ordered Hf₂Zr₁.₅Ti₁.₅Rh [R3̄m]
functional: DFT (PBEsol)
density of states within about 0.4 eV of the Fermi energy: 1.126 states/eV per atom

In₅AlAs₂Sb₄ [Pmm2], neutral In vacancy defect (site 5 of 5), 24-atom simulation cell
functional: DFT (r2SCAN)
density of states within about 0.4 eV of the Fermi energy: 0.352 states/eV per atom

ordered Ti₀.₂₅Zr₀.₇₅S₀.₂₅Se₁.₇₅ [P3m1]
functional: LDA (VWN)
density of states within about 0.4 eV of the Fermi energy: 0.245 states/eV per atom

PdAuO₂ [P6₃/mmc], Ga on the Au site, 1 in every 8 substituted
functional: hybrid DFT (HSE06)
density of states within about 0.4 eV of the Fermi energy: 0.392 states/eV per atom

SrInBi2 [P4/mmm]
functional: mTASK
density of states within about 0.4 eV of the Fermi energy: 0.340 states/eV per atom

Ti₃Ru₄Al [Pmmm]
functional: DFT (PBEsol)
density of states within about 0.4 eV of the Fermi energy: 0.418 states/eV per atom
Voigt–Reuss–Hill shear modulus: 112.4 GPa
Young's modulus (Voigt–Reuss–Hill average): 290.4 GPa
VRH Poisson's ratio: 0.291
polycrystalline longitudinal sound velocity: 6.667 km/s
aggregate shear-wave velocity VS: 3.617 km/s

Zn₄InPbSi₂As₈ [Amm2], -1% uniaxial deformation along [010]
functional: DFT (r2SCAN)
density of states within about 0.4 eV of the Fermi energy: 0.293 states/eV per atom
strain energy per atom: 0.521 meV per atom
uniaxial tensile stress (negative in compression): -0.621 GPa

Ge₇Si₄C₃ [R3m], (0001) plane strained biaxially by +2.4%
functional: DFT (PBEsol)
density of states within about 0.4 eV of the Fermi energy: 0.097 states/eV per atom
strain energy per atom: 11.19 meV per atom
mean in-plane stress σ∥ (positive = tensile): 4.369 GPa

CaPd₄O₈ [R3̄m], +3% biaxial strain parallel to (0001), zero out-of-plane strain
functional: DFT (r2SCAN)
remark: doubtful: the average over energy may be far from the value at the Fermi level itself, and can even change the other way
density of states within about 0.4 eV of the Fermi energy: 0.689 states/eV per atom

IrCo₂ [P3̄m1], Ni on the Co site (site 4 of 4), doped with 12.5% nickel
functional: HISS
remark: not the ground state
density of states within about 0.4 eV of the Fermi energy: 0.335 states/eV per atom
spin polarization around the Fermi energy: -10.74 %
M_tot per cell: 18.32 Bohr magnetons
largest local magnetic moment (spin contribution): 2.537 Bohr magnetons

Co5Cu3 [Fmm2], neutral Co-on-Cu antisite (site 2 of 2), 32-atom cell
functional: DFT (r2SCAN)
density of states within about 0.4 eV of the Fermi energy: 0.769 states/eV per atom
spin polarization around the Fermi energy: -64.26 %
M_tot per cell: 38.84 Bohr magnetons
largest local magnetic moment (spin contribution): 1.979 Bohr magnetons

Ca3Fe2O5Br2 [I4/mmm], -4.5% biaxial strain in the (001) plane
functional: rev-vdW-DF2
density of states within about 0.4 eV of the Fermi energy: 0.439 states/eV per atom
spin polarization around the Fermi energy: -40.09 %
largest local magnetic moment (spin contribution): 2.686 Bohr magnetons
strain energy per atom: 39.08 meV per atom
mean in-plane stress σ∥ (positive = tensile): -9.394 GPa

Zr₂PtSi₂ [Immm]
functional: hybrid DFT (HSE06)
density of states within about 0.4 eV of the Fermi energy: 0.420 states/eV per atom

RhPd₃As₈ [R3̄]
functional: hybrid DFT (HSE06)
density of states within about 0.4 eV of the Fermi energy: 0.272 states/eV per atom

FeCo₄ [P3̄m1]
functional: OFR2
density of states within about 0.4 eV of the Fermi energy: 0.914 states/eV per atom
spin polarization around the Fermi energy: -60.48 %
largest local magnetic moment (spin contribution): 2.524 Bohr magnetons

HfZr6N7 [I4/mmm]
functional: optB88-vdW
density of states within about 0.4 eV of the Fermi energy: 0.328 states/eV per atom

Hf₈C₃N₄ [C2/m], Sn on the Hf site (next to 1 C and 4 N), 1 in every 16 substituted
functional: r2SCAN+D3(BJ)
density of states within about 0.4 eV of the Fermi energy: 0.259 states/eV per atom

Sr₂Au₇Zn [P4̄m2]
functional: DFT (r2SCAN)
density of states within about 0.4 eV of the Fermi energy: 0.373 states/eV per atom

HfNbRh6 [P4/mmm]
functional: r2SCAN+SOC
density of states within about 0.4 eV of the Fermi energy: 0.694 states/eV per atom

Mg₁₄InSn [P4/mmm]
functional: r2SCAN+D3(BJ)
density of states within about 0.4 eV of the Fermi energy: 0.382 states/eV per atom

Ni₅O₈ [R3̄m], Cl on the O site (3-fold site), 1 in every 16 substituted
functional: DFT (r2SCAN)
density of states within about 0.4 eV of the Fermi energy: 0.344 states/eV per atom
spin polarization around the Fermi energy: 63.99 %
M_tot per cell: 8.998 Bohr magnetons
largest local magnetic moment (spin contribution): 1.643 Bohr magnetons

LaAg₂Al₃ [P6/mmm], neutral Al interstitial, 36-atom simulation cell
functional: hybrid DFT (HSE06)
density of states within about 0.4 eV of the Fermi energy: 0.290 states/eV per atom

SrAsF [Cmcm]
functional: optB88-vdW
density of states within about 0.4 eV of the Fermi energy: 0.164 states/eV per atom

TiNbAlC [P3̄m1], W on the Ti site, 1 in every 8 substituted
functional: DFT (r2SCAN)
density of states within about 0.4 eV of the Fermi energy: 0.343 states/eV per atom

MnZnGe [I4/mmm]
functional: DFT (PBEsol)
density of states within about 0.4 eV of the Fermi energy: 0.455 states/eV per atom
spin polarization around the Fermi energy: -21.67 %
highest zone-center phonon frequency of the computed cell: 286.6 1/cm
largest local magnetic moment (spin contribution): 2.240 Bohr magnetons

ordered Ta₀.₇₅Nb₀.₂₅S₂ [R3̄m]
functional: vdW-DF-cx
density of states within about 0.4 eV of the Fermi energy: 0.460 states/eV per atom

Sc4GeS2 [P21/m]
functional: HSEsol
density of states within about 0.4 eV of the Fermi energy: 0.450 states/eV per atom

Co₂Ni₃Cu₂Al₇ [Amm2]
functional: DFT (r2SCAN)
density of states within about 0.4 eV of the Fermi energy: 0.365 states/eV per atom

ordered Pd₃Al₀.₅In₀.₅ [R3̄m], superlattice, 2/2 stacking
functional: r2SCAN+rVV10
density of states within about 0.4 eV of the Fermi energy: 0.724 states/eV per atom

LaYCd6 [P4/mmm]
functional: vdW-DF2
density of states within about 0.4 eV of the Fermi energy: 0.489 states/eV per atom
Voigt–Reuss–Hill shear modulus: 15.09 GPa
Young's modulus (Voigt–Reuss–Hill average): 40.73 GPa
single-crystal elastic constant C11: 70.52 GPa
single-crystal elastic constant C12: 26.81 GPa
single-crystal elastic constant C13: 39.87 GPa

Mn₁₃Sn₃ [Pm3̄m]
functional: DFT (r2SCAN)
remark: doubtful: the cell isn't fully relaxed
density of states within about 0.4 eV of the Fermi energy: 0.861 states/eV per atom
spin polarization around the Fermi energy: -51.64 %
largest local magnetic moment (spin contribution): 3.888 Bohr magnetons

Pt₂B [P6₃/mmc]
functional: hybrid DFT (HSE06)
density of states within about 0.4 eV of the Fermi energy: 0.390 states/eV per atom